At the r2SCAN shifted to the HSE06 gap level, Ca2Hf3O8 (C2/m, no. 12) shows an absorption threshold for vertical transitions at α = 1 μm⁻¹ of 6.29 eV, a calculated onset–gap separation (E_onset − E_gap) of 0.46 eV, an absorption threshold for vertical transitions at α = 10 μm⁻¹ of 6.41 eV, an α_dir(589 nm) of 0.00 per μm and a maximum theoretical PV efficiency for a 0.5-micrometer-thick absorber (direct absorption only) of 0.0 %. At the WC level, In2Ga3As5 (Imm2, no. 44) (+2% biaxial strain parallel to (001)) shows an elastic strain energy of 5.510 meV atom⁻¹ and a mean in-plane stress σ_∥ (positive = tensile) of 1.692 GPa. According to HSE06, InAu2SbBi2 (Cm, no. 8) has a volume per atom of 27.0 A^3/atom. At the r2SCAN level, Au2Zn3Al (Cmcm, no. 63) shows a real part of the relative permittivity at 633 nm of -1.3 and an imaginary part of the dielectric function at 633 nm of 16. According to r2SCAN+rVV10, C6H6N2O4S (P2_1, no. 4) has a dE_g/dP of -61.0 meV/GPa, a calculated bandgap volume deformation potential α_V of 0.88 eV, a calculated rate of change of the minimum vertical gap with the natural logarithm of volume of 0.88 eV and a K of 14.4 GPa. According to HSE06, the (110) face of Mg2Rh (I4/mmm, no. 139) (11.2 Å slab) (remark: doubtful) has a near-Fermi-level density of states (DOS, window half-width ≈ 0.2 eV) of 0.287 states/eV per atom. According to SevenNet-0 (machine-learned potential), Li2AlRhO4 (P2/m) has a lowest ω_opt(Γ) (< 0 if imaginary) of 147.6 cm-1. According to PBEsol, AgCuCdGeSe2S2 (C2, no. 5) has a formation enthalpy of -0.34 eV atom⁻¹. According to r2SCAN+U, FeGaF6 (R-3, no. 148) has an energy offset ΔE to the next same-spin valence band of 0.13 eV. According to r2SCAN, HfMnSi (Pnma, no. 62) (remark: metallic, and in good metals electrons carry most of the heat) has a ratio of bulk modulus to shear modulus of 1.31, a compressional wave velocity of 5.47 km/s, a transverse speed of sound of 3.37 km/s, a Debye velocity of 3.71 km/s, a Debye temperature T_D of 442 K and a minimal lattice thermal conductivity (k_min) of 1.1 W m⁻¹ K⁻¹. At the r2SCAN+U level, Mn11Ta4O21 (P-3c1, no. 165) shows an E above hull of 12 meV atom⁻¹, a D_calc of 6.50 g/cm3 and a formation energy per atom including spin-orbit coupling of -2.497 eV atom⁻¹. At the r2SCAN level, cubic Laves phase TiCo2 shows a mean Ti on-site force constant of 95 N/m and a mean Co on-site force constant of 180 N/m. At the r2SCAN+rVV10 level, stannite Cu2CdSnTe4 (001) on top of cubic SrTiO3 (100) shows an interfacial work of separation of 0.619 J/m^2, a shortest interatomic distance across the interface of 1.92 Å and an interfacial dipole shift of 1.99 eV. According to r2SCAN, Ni2Cu2Al2In (Amm2, no. 38) has a volume per atom of 13.1 A^3/atom. At the r2SCAN level, Cd2SnTe3 (R3m) shows a shear modulus of 14 GPa and an E-modulus of 37 GPa. According to r2SCAN+rVV10, In2Se (P-3m1) has a calculated band gap of 0.00 eV. At the r2SCAN level, ScFe6Si6 (P6/mmm, no. 191) shows a V_zz(Sc) of -0.09 ×10²¹ V/m², an EFG asymmetry parameter η at the Sc site of 0.00, a magnitude of the Sc quadrupole coupling constant of 0.502 MHz, a Sc NQR frequency ν_NQR (highest line) of 0.108 MHz, a V_zz(Fe) of -4.42 ×10²¹ V/m² and an EFG asymmetry parameter η at the Fe site of 0.49. According to r2SCAN, AgRhSnS3 (Cmcm, no. 63) has a CIE L* of 68, a colour parameter a* of 1, a b* (CIELAB color) of 3 and a C* of 3. According to r2SCAN, HfZrPdCu (Amm2, no. 38) has a K of 141 GPa. According to r2SCAN, CaScTaIr2 (I-4m2) has a first-neighbor distance r(Ir–Ir) of 2.59 Å, a Sc–Ir nearest-neighbor distance of 2.62 Å, a Ta–Ir nearest-neighbor distance of 2.62 Å and a Ca–Ir nearest-neighbor distance of 3.35 Å. According to SevenNet-l3i5 (machine-learned potential), ScTi2B6 (P6/mmm, no. 191) has a formation enthalpy of -1.01 eV atom⁻¹. At the rVV10 level, Pu4BiPb3 (Pm-3m, no. 221) (remark: not the ground state) shows a formation enthalpy of -0.09 eV atom⁻¹. At the r2SCAN+rVV10 level, C18H12F4MnN2O6 (P-1, no. 2) shows an electron m* at 12° relative to [01−1] of 2.3 m0, an electron m* at 23° relative to [1−10] of 5.1 m0 and an electron m* at 19° relative to [111] of 7.9 m0. According to r2SCAN, Pd2AsTe (P2_1/c, no. 14) has a volume per atom of 19.7 A^3/atom.